DFT results

Within PBEsol, AlCoNbNi in F-43m is found to have an elastic constant C12 of 188.6 GPa, an elastic constant C44 of 82.13 GPa, a largest spin moment on one atom of 0.459 μB, a magnetocrystalline anisotropy (positive for an easy axis) of 0.000 meV/atom, a magnetocrystalline anisotropy per volume (positive for an easy axis) of 0.000 MJ/m³ and an orbital moment of the most magnetic element of 0.023 μB.